r2SCAN+rVV10 with HSE06 band edges gives an O atom occupying an I lattice site in α-zirconium(II) iodide (Wyckoff 2e, fractional coordinates (0.95, 0.25, 0.65), defect formation energy minimized over allowed chemical potentials) (remark: further charges may be stable) a formation energy at the VBM for charge state +1 of 0.84 eV and a formation energy at the VBM for charge state 0 of 1.34 eV.

r²SCAN predicts that triclinic LaTiO₂N (LTON) (P1) has a nearest-neighbour bond length d(Ti–N) of 1.81 Å, a nearest-neighbour bond length d(Ti–O) of 1.90 Å and a nearest-neighbour bond length d(La–O) of 2.39 Å.

r2SCAN with HSE06 band edges predicts that Cl on O's site in Y3ScO6 (Cmc21) (site 8b at 0.16 0.01 0.27) (remark: further charges may be stable) has a number of unpaired electrons in the +1 charge state of 0.00 and a number of unpaired electrons in the 0 charge state of 1.

PBEsol gives monoclinic In₅GaP₆ (C2) (remark: without LO-TO splitting) a highest-frequency Γ mode without LO–TO splitting of 348 cm^-1.

r²SCAN predicts that hexagonal Hf₃NiBe₂Al₃ (P-62m) has an electron occupation of the 5d subshell per hafnium atom of 3.0, an occupied Hf 5d band centre relative to E_F of -2.39 eV, an electron occupation of the 3d subshell per nickel atom of 8.8, an occupied Ni 3d band centre relative to E_F of -2.80 eV, an electron occupation of the 3p subshell per aluminum atom of 2.3 and an occupied Al 3p band centre relative to E_F of -3.52 eV.

r2SCAN+rVV10 gives triclinic C₆H₁₄ClGdN₁₀O₇ (P-1) an effective density of states for holes at T = 300 K of 7.9e+20 cm⁻³, a separation of the two highest valence bands in the VBM spin channel of 0.01 eV and a splitting between the highest spin-up and highest spin-down valence states of 0.01 eV.

r2SCAN+U predicts that Li3Ni5O10 (P-1) has a calculated energy gap of 0.7 eV.

r2SCAN+rVV10 predicts that NiAl (110) deposited on monoclinic Ga₂O₃ (100) has a minimum atom–atom distance between film and substrate of 1.94 Å and an interfacial dipole shift of 0.86 eV.

r2SCAN with HSE06 band edges gives a Ge antisite on the Zn site in monoclinic Zn₂Ge₂AsP₃ (C2) a number of unpaired electrons in the +2 charge state of 0.00, a number of unpaired electrons in the +1 charge state of 1, a number of unpaired electrons in the 0 charge state of 0.00 and a number of unpaired electrons in the -2 charge state of 0.00.

r2SCAN+U shifted to the HSE06 gap gives β-BaV₂(P₂O₇)₂ a refractive index n (λ → ∞) of 1.66, an ion-clamped dielectric constant of 2.74, a n(589 nm) of 1.68, a Δn(λ → ∞) of 0.039, a birefringence Δn at 589 nm of 0.045 and an Abbe number of 43.

r²SCAN predicts that trigonal Rb₃SrPb₂F₉ (P-3m1) has an energy above the hull (EAH) of 73 meV per atom, an E_coh of 4.14 eV/atom, a density of 4.70 g cm⁻³ and an E_form (SOC) of -2.916 eV/atom.

r2SCAN+D3(BJ) predicts that trigonal TaVCSe₂ (P3m1) (constrained to the TaNbCSe₂ lattice) has a lowest optical phonon frequency at Γ (imaginary shown as negative) of 100.2 cm^-1.

r2SCAN+rVV10 gives the (110) face of tetragonal RuNi₄ (I4/m) (thickness t = 7.9 Å) a D(E) averaged from about 0.2 eV below to about 0.2 eV above E_F of 1.611 states/eV per atom.

r2SCAN+rVV10 gives amorphous Hf75Si13Ge12 oxide (remark: a learned potential made the glass) an electronic dielectric constant of 3.87 and a static relative permittivity of 14.3.

HSE06 predicts that orthorhombic Li₂TaNbO₆ (Imm2) has a density of 5.184 g cm⁻³, a mean nearest-neighbour distance of 1.883 Å, a cell length a of 5.498 Å, a unit-cell parameter b of 7.723 Å, a lattice constant c of 5.789 Å and an average Li-site bond length (12 nearest neighbors) of 2.732 Å.

r2SCAN+rVV10 gives tetragonal Ra₂TeF₂ (I4/mmm) a calculated SOC-corrected minimum direct gap of 2.60 eV.

r2SCAN + SOC gives orthorhombic NbFeP₂ (Pnma) a magnetic anisotropy energy density of 0.33 MJ/m³, a magnetocrystalline anisotropy energy of 0.11 meV per magnetic atom, a magnetic anisotropy field H_K of 2.1 T, a magnetic hardness parameter κ of 1.67, an upper limit of the energy product of 29 kJ/m³ and a spin magnetization of 0.38 T.

PBEsol predicts that a neutral Ni antisite on the Pd site (next to 4 Fe, 3 Ni, 3 Pd and 2 Pt) in monoclinic Fe₃PtPd₃Ni₅ (Pm) (supercell of 24 atoms) has a D(E) averaged from about 0.4 eV below to about 0.4 eV above E_F of 0.924 states/eV per atom, an electron spin polarization in an energy window around E_F of -58.78 %, a cell spin magnetic moment of 27.82 Bohr magnetons and a largest atomic spin magnetic moment of 3.090 Bohr magnetons.

r2SCAN+rVV10 predicts that tetragonal BaAlBi₂ (P4/nmm) has an average atomic basin volume of barium from Bader analysis of 30.7 Å3, an average atomic basin volume of aluminum from Bader analysis of 15.1 Å3 and an average atomic basin volume of bismuth from Bader analysis of 46.5 Å3.

HSE06 predicts that rhombohedral InAlCr₂O₆ (R3) has a calculated energy gap of 4.3 eV.

r²SCAN gives tetragonal La₂AgGa₇ (P-4m2) a shear modulus G of 39.7 GPa, a Young's modulus of 102 GPa, a Poisson's ratio of 0.28, a density of 7.11 g cm⁻³, a bulk modulus of 77.3 GPa and a universal anisotropy index A^U of 0.13.

r2SCAN+rVV10 predicts that tetragonal La₂GeSe (P4/mmm) has an unscreened plasma frequency of 2.31 eV, a v_F,rms of 5.10 ×10⁵ m/s, a bulk resistivity × electron mean free path of 49.6 ×10⁻¹⁶ Ω m², a lowest Drude plasma frequency of 2.18 eV, an ω_p,max of 2.37 eV and a figure of merit ρλ along the optimal transport axis of 49.0 ×10⁻¹⁶ Ω m².

r²SCAN predicts that tetragonal AgIn₃P₂Se₂ (P-4m2) has a hole Fröhlich coupling constant of 0.41 and a Frohlich parameter (electron) of 0.15.

r²SCAN predicts that cubic Fe₃Pd (Fm-3m) has a density of 8.82 g cm⁻³, a formation energy with respect to competing phases of 84 meV per atom, an E_coh of 4.51 eV/atom and a total density of states (TDOS) at E_F of 0.61 per eV per atom.